Calculated properties

monoclinic Ca4IrMg (C2/c) / r²SCAN / free-carrier plasma energy without interband screening: 3.04 eV / smallest eigenvalue of the unscreened plasma frequency tensor: 2.91 eV / position of the lowest plasmon resonance: 9.16 eV / plasmonic figure of merit −ε′/ε″ at 633 nm: 0.99 / solar energy absorption of an opaque layer: 35 % / visible transmittance T_vis at a film thickness of 10 nm: 51 %
orthorhombic Al2Zn (Pnma) / r²SCAN / free-carrier plasma energy without interband screening: 11.08 eV / smallest eigenvalue of the unscreened plasma frequency tensor: 10.79 eV / position of the lowest plasmon resonance: 15.54 eV / plasmonic figure of merit −ε′/ε″ at 633 nm: 0.74 / solar energy absorption of an opaque layer: 12 % / visible transmittance T_vis at a film thickness of 10 nm: 7 %
tetragonal BiCaPd6 (P4/mmm) / r²SCAN / free-carrier plasma energy without interband screening: 3.75 eV / smallest eigenvalue of the unscreened plasma frequency tensor: 3.70 eV / position of the lowest plasmon resonance: 9.60 eV / plasmonic figure of merit −ε′/ε″ at 633 nm: 0.22 / solar energy absorption of an opaque layer: 41 % / visible transmittance T_vis at a film thickness of 10 nm: 22 %
monoclinic BBaSe3 (C2/m) / r²SCAN+rVV10 / free-carrier plasma energy without interband screening: 3.54 eV / smallest eigenvalue of the unscreened plasma frequency tensor: 0.08 eV / position of the lowest plasmon resonance: 2.56 eV / interband transition threshold: 3.09 eV / transparency window width above the plasmon energy: 0.53 eV / solar energy absorption of an opaque layer: 65 %
monoclinic PtSbTe4 (P2/m) / r²SCAN+rVV10 / free-carrier plasma energy without interband screening: 3.76 eV / smallest eigenvalue of the unscreened plasma frequency tensor: 3.25 eV / position of the lowest plasmon resonance: 17.63 eV / plasmonic figure of merit −ε′/ε″ at 633 nm: 0.09 / solar energy absorption of an opaque layer: 37 % / visible transmittance T_vis at a film thickness of 10 nm: 15 %
rhombohedral Ge2Sn3Te6 (R-3m) / r²SCAN+rVV10 / free-carrier plasma energy without interband screening: 2.84 eV / smallest eigenvalue of the unscreened plasma frequency tensor: 2.14 eV / position of the lowest plasmon resonance: 15.64 eV / solar energy absorption of an opaque layer: 44 % / visible transmittance T_vis at a film thickness of 10 nm: 9 % / spectral width of the hyperbolic regime: 0.00 eV
tetragonal Co9MnTa2 (P4/mmm) / r²SCAN / free-carrier plasma energy without interband screening: 3.27 eV / smallest eigenvalue of the unscreened plasma frequency tensor: 2.79 eV / position of the lowest plasmon resonance: 16.46 eV / solar energy absorption of an opaque layer: 39 % / visible transmittance T_vis at a film thickness of 10 nm: 14 % / spectral width of the hyperbolic regime: 0.00 eV
Mg2Hf4Zr (Cmmm) / r²SCAN / free-carrier plasma energy without interband screening: 3.46 eV / smallest eigenvalue of the unscreened plasma frequency tensor: 2.60 eV / position of the lowest plasmon resonance: 15.33 eV / plasmonic figure of merit −ε′/ε″ at 633 nm: 0.43 / solar energy absorption of an opaque layer: 36 % / visible transmittance T_vis at a film thickness of 10 nm: 24 %
Rh3PdAl4 (P4/mmm) / r²SCAN / free-carrier plasma energy without interband screening: 4.77 eV / smallest eigenvalue of the unscreened plasma frequency tensor: 4.40 eV / position of the lowest plasmon resonance: 19.82 eV / plasmonic figure of merit −ε′/ε″ at 633 nm: 0.36 / solar energy absorption of an opaque layer: 41 % / visible transmittance T_vis at a film thickness of 10 nm: 40 %
cubic CuMgPdZr (F-43m) / r²SCAN / free-carrier plasma energy without interband screening: 4.95 eV / position of the lowest plasmon resonance: 12.93 eV / plasmonic figure of merit −ε′/ε″ at 633 nm: 0.04 / solar energy absorption of an opaque layer: 41 % / visible transmittance T_vis at a film thickness of 10 nm: 37 % / average interband ε₂ between 800 and 2500 nm: 27
Mg2Ni (I4/mcm) / r²SCAN / free-carrier plasma energy without interband screening: 4.41 eV / smallest eigenvalue of the unscreened plasma frequency tensor: 3.53 eV / position of the lowest plasmon resonance: 11.29 eV / plasmonic figure of merit −ε′/ε″ at 633 nm: 0.24 / solar energy absorption of an opaque layer: 32 % / visible transmittance T_vis at a film thickness of 10 nm: 25 %
monoclinic Nb2PdS4Se2 (C2/m) / r²SCAN+rVV10 / free-carrier plasma energy without interband screening: 2.14 eV / smallest eigenvalue of the unscreened plasma frequency tensor: 0.44 eV / position of the lowest plasmon resonance: 21.19 eV / solar energy absorption of an opaque layer: 63 % / visible transmittance T_vis at a film thickness of 10 nm: 41 % / spectral width of the hyperbolic regime: 0.17 eV
monoclinic AuNbPd2 (Pm) / r²SCAN / free-carrier plasma energy without interband screening: 3.96 eV / smallest eigenvalue of the unscreened plasma frequency tensor: 2.67 eV / position of the lowest plasmon resonance: 20.98 eV / solar energy absorption of an opaque layer: 42 % / visible transmittance T_vis at a film thickness of 10 nm: 15 % / spectral width of the hyperbolic regime: 0.00 eV
In5Sn4Bi2 (C2/m) / r²SCAN / free-carrier plasma energy without interband screening: 6.44 eV / smallest eigenvalue of the unscreened plasma frequency tensor: 5.32 eV / position of the lowest plasmon resonance: 12.33 eV / plasmonic figure of merit −ε′/ε″ at 633 nm: 2.0 / solar energy absorption of an opaque layer: 13 % / visible transmittance T_vis at a film thickness of 10 nm: 15 %
tetragonal InMg2Pd5Si2 (P4/mbm) / r²SCAN / free-carrier plasma energy without interband screening: 4.11 eV / smallest eigenvalue of the unscreened plasma frequency tensor: 3.39 eV / position of the lowest plasmon resonance: 17.08 eV / plasmonic figure of merit −ε′/ε″ at 633 nm: 0.25 / solar energy absorption of an opaque layer: 36 % / visible transmittance T_vis at a film thickness of 10 nm: 32 %
hexagonal RuTe2Ti6 (P-62m) / r²SCAN / free-carrier plasma energy without interband screening: 3.16 eV / smallest eigenvalue of the unscreened plasma frequency tensor: 1.91 eV / position of the lowest plasmon resonance: 17.84 eV / plasmonic figure of merit −ε′/ε″ at 633 nm: 0.05 / solar energy absorption of an opaque layer: 42 % / visible transmittance T_vis at a film thickness of 10 nm: 22 %
MgPd4Sn5 (C2/m) / r²SCAN / free-carrier plasma energy without interband screening: 4.69 eV / smallest eigenvalue of the unscreened plasma frequency tensor: 4.54 eV / position of the lowest plasmon resonance: 13.09 eV / plasmonic figure of merit −ε′/ε″ at 633 nm: 0.43 / solar energy absorption of an opaque layer: 34 % / visible transmittance T_vis at a film thickness of 10 nm: 22 %
IrPtGe4 (I41/amd) / r²SCAN / free-carrier plasma energy without interband screening: 5.20 eV / smallest eigenvalue of the unscreened plasma frequency tensor: 5.09 eV / position of the lowest plasmon resonance: 20.37 eV / plasmonic figure of merit −ε′/ε″ at 633 nm: 0.39 / solar energy absorption of an opaque layer: 38 % / visible transmittance T_vis at a film thickness of 10 nm: 30 %
monoclinic Al2Au2Ba (C2/c) / r²SCAN / free-carrier plasma energy without interband screening: 3.19 eV / smallest eigenvalue of the unscreened plasma frequency tensor: 2.81 eV / position of the lowest plasmon resonance: 8.59 eV / plasmonic figure of merit −ε′/ε″ at 633 nm: 0.19 / solar energy absorption of an opaque layer: 43 % / visible transmittance T_vis at a film thickness of 10 nm: 32 %
Sc2HfGaC (P4/mmm) / r²SCAN / free-carrier plasma energy without interband screening: 3.27 eV / smallest eigenvalue of the unscreened plasma frequency tensor: 3.10 eV / position of the lowest plasmon resonance: 0.81 eV / interband transition threshold: 1.09 eV / transparency window width above the plasmon energy: 0.28 eV / solar energy absorption of an opaque layer: 53 %
cubic Ga12PdY4 (Im-3m) / r²SCAN / free-carrier plasma energy without interband screening: 3.68 eV / position of the lowest plasmon resonance: 14.43 eV / plasmonic figure of merit −ε′/ε″ at 633 nm: 0.19 / solar energy absorption of an opaque layer: 33 % / visible transmittance T_vis at a film thickness of 10 nm: 15 % / average interband ε₂ between 800 and 2500 nm: 59
monoclinic Ag5Ba4Pd2 (P2/m) / r²SCAN / free-carrier plasma energy without interband screening: 3.16 eV / smallest eigenvalue of the unscreened plasma frequency tensor: 2.68 eV / position of the lowest plasmon resonance: 7.23 eV / plasmonic figure of merit −ε′/ε″ at 633 nm: 0.09 / solar energy absorption of an opaque layer: 50 % / visible transmittance T_vis at a film thickness of 10 nm: 42 %
cubic BaSbSr (F-43m) / r²SCAN+rVV10 / free-carrier plasma energy without interband screening: 2.74 eV / position of the lowest plasmon resonance: 0.88 eV / interband transition threshold: 1.04 eV / transparency window width above the plasmon energy: 0.16 eV / solar energy absorption of an opaque layer: 71 % / visible transmittance T_vis at a film thickness of 10 nm: 67 %
tetragonal Al5IrPd4 (P4/mmm) / r²SCAN / free-carrier plasma energy without interband screening: 6.54 eV / smallest eigenvalue of the unscreened plasma frequency tensor: 6.31 eV / position of the lowest plasmon resonance: 19.20 eV / plasmonic figure of merit −ε′/ε″ at 633 nm: 1.1 / solar energy absorption of an opaque layer: 32 % / visible transmittance T_vis at a film thickness of 10 nm: 59 %
Sc6RuGe2 (P-62m) / r²SCAN / free-carrier plasma energy without interband screening: 1.69 eV / smallest eigenvalue of the unscreened plasma frequency tensor: 1.39 eV / position of the lowest plasmon resonance: 14.65 eV / solar energy absorption of an opaque layer: 48 % / visible transmittance T_vis at a film thickness of 10 nm: 27 % / spectral width of the hyperbolic regime: 0.00 eV
tetragonal Ga4Mg5Zn (P4/mmm) / r²SCAN / free-carrier plasma energy without interband screening: 9.37 eV / smallest eigenvalue of the unscreened plasma frequency tensor: 9.29 eV / position of the lowest plasmon resonance: 12.95 eV / plasmonic figure of merit −ε′/ε″ at 633 nm: 5.4 / solar energy absorption of an opaque layer: 13 % / visible transmittance T_vis at a film thickness of 10 nm: 36 %
orthorhombic B2Ir3Zn (Pmma) / r²SCAN / free-carrier plasma energy without interband screening: 4.86 eV / smallest eigenvalue of the unscreened plasma frequency tensor: 3.62 eV / solar energy absorption of an opaque layer: 47 % / visible transmittance T_vis at a film thickness of 10 nm: 33 % / spectral width of the hyperbolic regime: 0.00 eV / average interband ε₂ between 800 and 2500 nm: 24
AuZn3 (Pm-3n) / r²SCAN / free-carrier plasma energy without interband screening: 4.73 eV / position of the lowest plasmon resonance: 12.38 eV / plasmonic figure of merit −ε′/ε″ at 633 nm: 0.18 / solar energy absorption of an opaque layer: 31 % / visible transmittance T_vis at a film thickness of 10 nm: 11 % / average interband ε₂ between 800 and 2500 nm: 44
Ti5Al11 (P4mm) / r²SCAN / free-carrier plasma energy without interband screening: 3.06 eV / smallest eigenvalue of the unscreened plasma frequency tensor: 1.71 eV / position of the lowest plasmon resonance: 16.85 eV / solar energy absorption of an opaque layer: 43 % / visible transmittance T_vis at a film thickness of 10 nm: 19 % / spectral width of the hyperbolic regime: 0.00 eV
CsTl2(CO3)2 (P-1) / r²SCAN / free-carrier plasma energy without interband screening: 1.87 eV / smallest eigenvalue of the unscreened plasma frequency tensor: 0.08 eV / position of the lowest plasmon resonance: 1.01 eV / interband transition threshold: 1.04 eV / transparency window width above the plasmon energy: 0.04 eV / solar energy absorption of an opaque layer: 85 %
tetragonal AuCu3Ga4Y2 (P-4m2) / r²SCAN / free-carrier plasma energy without interband screening: 5.88 eV / smallest eigenvalue of the unscreened plasma frequency tensor: 5.52 eV / position of the lowest plasmon resonance: 13.87 eV / plasmonic figure of merit −ε′/ε″ at 633 nm: 0.83 / solar energy absorption of an opaque layer: 35 % / visible transmittance T_vis at a film thickness of 10 nm: 38 %
tetragonal Ga2NiRh3 (P4/mmm) / r²SCAN / free-carrier plasma energy without interband screening: 4.23 eV / smallest eigenvalue of the unscreened plasma frequency tensor: 3.75 eV / position of the lowest plasmon resonance: 19.24 eV / plasmonic figure of merit −ε′/ε″ at 633 nm: 0.03 / solar energy absorption of an opaque layer: 42 % / visible transmittance T_vis at a film thickness of 10 nm: 17 %